Simulation summary

AlMoO₄H₂ (space group P2₁, #4) | r²SCAN+U | magnetic moment 0.00 μB per formula unit
strontium manganese iron fluoride SrMnFeF₇ (space group C2, #5) | DFT-r2SCAN | magnetic moment per formula unit 0.00 μB
layered perovskite VSr₂O₄ | r²SCAN+SOC (remark: other calculations of this phase find no net moment) | total spin moment 1.00 μB per formula unit
Ge₉O₃N₁₀ (space group P2₁/m, #11) | DFT-r2SCAN | total magnetic moment 0.00 μB/formula unit
AlTa2IrCo8 (space group Cm) | DFT-PBE (remark: another spin order may be lower) | total magnetic moment 6.66 μB/formula unit
lead iron oxide PbFeO₃ (space group Pm3̄m, #221) | WC | total magnetic moment per formula unit 3.58 μB
Ag₂Sb₂MnTe₆ (space group C2/m, #12) | LDA+SOC (remark: another spin order may be lower) | total magnetic moment per formula unit 3.52 μB
lead neptunium sulfide Pb₂Np₃S₈ (space group C2/m, #12) | r²SCAN+rVV10 | total magnetic moment 0.00 μB/formula unit